Calculations on trigonal Co₃Pt₂NiSi₃ [P3m1] with DFT (r2SCAN) yield a volume of the conventional unit cell (Z = 1) of 117.7 Å³ and a volume per atom of 13.08 Å³.
Calculations on monoclinic Ag₃BiTe₄ [C2/m] with r2SCAN+rVV10 yield a cell volume of 434.9 Å³, a number of atoms in the cell of 16 and a volume per atom of 27.18 Å³.
With PET-OMat-S (machine-learned potential), we obtain for monoclinic ordered Hf₀.₄Zr₀.₆N [C2/m] a cell volume of 239.0 Å³ and a number of atoms in the cell of 20.
Calculations on Ga2PAs [Ima2] with DFT-PBEsol yield a unit cell volume of 682.9 Å³ and a number of formula units Z of 8.
Calculations on Rb3BAs2 [C2/c] with r2SCAN+rVV10 yield a cell volume V of 813.1 Å³ and a number of atoms in the cell of 24.
With DFT (r2SCAN), we obtain for triclinic Pb₁₅Zr₁₆WO₄₈ [P1] a volume of the conventional unit cell (Z = 1) of 1154 Å³.
Calculations on cubic YHg [Pm3̄m] with DFT (r2SCAN) yield a unit cell volume (2 atoms) of 51.07 Å³ and a volume per atom of 25.54 Å³.
Calculations on tetragonal PtIn₂ [I4/mcm] with DFT-PBE yield a conventional cell volume (Z = 4) of 253.3 Å³.
With DFT (r2SCAN), we obtain for hexagonal CoB [P6₃/mmc] a volume of the unit cell of 32.00 Å³, a number of formula units Z of 2 and a volume per atom of 8.000 Å³.
With DFT-PBE, we obtain for trigonal GaAl₂Sb₃ [P3m1] a unit cell volume (6 atoms) of 181.0 Å³.
With DFT (r2SCAN), we obtain for orthorhombic Nb₆V₃Ni₃C₂ [Imm2] a conventional cell volume (Z = 4) of 763.8 Å³.
With r2SCAN+rVV10, we obtain for Mg3VN2Se2 [Pca21] a cell volume of 1038 Å³, a number of formula units Z of 8 and a volume per atom of 16.22 Å³.
With DFT-PBEsol, we obtain for WTaN2 [P3m1] a unit cell volume (4 atoms) of 48.88 Å³.
Calculations on monoclinic TaVPd₁₀ [C2/m] with PET-OMat-S (machine-learned potential) yield a conventional cell volume of 365.3 Å³ and a number of atoms in the cell of 24.
Calculations on Co2Ni12CuAg [Cmmm] with DFT (r2SCAN) yield a cell volume V of 354.3 Å³ and a number of atoms in the cell of 32.
With hybrid DFT (HSE06), we obtain for Zr2TiAl [Fm-3m] (remark: doubtful) a unit-cell volume of 320.7 Å³ and a number of formula units Z of 4.
With DFT-PBEsol, we obtain for cubic HfFe₂Al [Pm3̄m] a cell volume V of 210.7 Å³, a number of formula units Z of 4 and a volume per atom of 13.17 Å³.
With DFT (r2SCAN), we obtain for Ba2La2Cu4O9 [P4mm] a volume of the unit cell of 243.6 Å³ and a number of atoms in the cell of 17.
With MACE-MPA-0 (machine-learned potential), we obtain for ScZrCo2In [Cmmm] a cell volume V of 342.1 Å³, a number of formula units Z of 4 and a volume per atom of 17.11 Å³.
Calculations on langbeinite-type Tl₂Mg₂Mo₃O₁₂ with DFT (r2SCAN) yield a unit cell volume (Z = 4) of 1247 Å³.
Calculations on orthorhombic La₄Y₄SnGe₃S₂ [Amm2] with DFT (r2SCAN) yield a unit cell volume of 817.5 Å³ and a number of formula units Z of 2.
Calculations on monoclinic CaCo(TeO₃)₂ [P2₁/c] with r2SCAN+U yield a cell volume V of 272.6 Å³, a number of atoms in the cell of 20 and a volume per atom of 13.63 Å³.
Calculations on tetragonal KNa₂PO₄ [I4̄2m] with DFT (r2SCAN) yield a volume of the unit cell of 220.2 Å³ and a number of formula units Z of 2.
With PET-OMat-S (machine-learned potential), we obtain for cubic NiRu₃Si₈ [Pm3̄m] a conventional cell volume of 177.9 Å³ and a number of atoms in the cell of 12.
Calculations on rhombohedral TiNBr [R3̄m] with rVV10 yield a cell volume V (hexagonal axes, Z = 6) of 298.4 Å³.
With r2SCAN+U, we obtain for triclinic Rb₆Fe₆SnSi₁₇O₄₈ [P1] a conventional cell volume (78 atoms) of 1195 Å³.
Calculations on fluorite-type PbO₂ with SevenNet-l3i5 (machine-learned potential) yield a unit cell volume (12 atoms) of 158.2 Å³ and a volume per atom of 13.18 Å³.
Calculations on tetragonal PtCuAl₂ [I4/mmm] with DFT-PBEsol yield a unit cell volume (Z = 2) of 108.9 Å³.
Calculations on tetragonal Ti₃V₂C₃N₂ [I4/mmm] with hybrid DFT (HSE06) yield a cell volume V (Z = 2) of 184.1 Å³.
Calculations on monoclinic CsZr₂Cl₇ [P2₁/m] with r2SCAN+rVV10 yield a unit-cell volume (Z = 2) of 549.2 Å³.
With BEEF-vdW, we obtain for trigonal SrYAu₂Ga₂ [P3̄m1] a unit cell volume (6 atoms) of 142.6 Å³.
Calculations on orthorhombic Y₂GaSbO₇ [Imma] with DFT (r2SCAN) yield a conventional cell volume (Z = 4) of 528.9 Å³.